Simulation summary

compound  symmetry  theory  result
Ga7LiSr2  No. 21  r2SCAN  unit cell volume (Z = 2) 414.8 Å³
MgB2GeN4  I-42m  CHGNet 0.3.0 (machine-learned potential)  unit cell volume 137.4 Å³; number of formula units Z 2
NiCuAl2  Fm-3m  r2SCAN  conventional cell volume (Z = 4) 196.0 Å³
ZrS2 (zirconium disulphide)  No. 166  r²SCAN+D3(BJ)  unit-cell volume (hexagonal axes, Z = 3) 209.0 Å³
InSb3Se6  No. 160  HSE06+D3  volume of the conventional unit cell (hexagonal axes, 30 atoms) 756.3 Å³; volume per atom 25.21 Å³
Ba2Zn2AsSbF2  P4mm  r2SCAN  unit cell volume (8 atoms) 182.5 Å³; volume per atom 22.82 Å³
Au5Sn  No. 155  vdW-DF2  unit cell volume (hexagonal axes) 387.8 Å³; number of atoms in the cell 18; volume per atom 21.55 Å³
HgPb5S6  No. 187  r2SCAN  unit cell volume 375.5 Å³; number of formula units Z 1